First-principles data

Q: What does r²SCAN+SOC give for CaPb$_{2}$ in P6$_{3}$/mmc, no. 194?
A: The volume of the conventional unit cell is 192.8 Å³ and the number of atoms in the cell is 6.

Q: What does optB88-vdW give for marcasite-type osmium diantimonide?
A: The volume of the conventional unit cell is 133.4 Å³ and the number of formula units Z is 2.

Q: What does PBEsol give for KMo3S3 in P63/m?
A: The volume of the conventional unit cell is 290.5 Å³, the number of formula units Z is 2 and the volume per atom is 20.75 Å³.

Q: What does r2SCAN give for EuIrIn$_{2}$ in Cmcm, no. 63?
A: The volume of the conventional unit cell is 367.8 Å³ and the number of formula units Z is 4.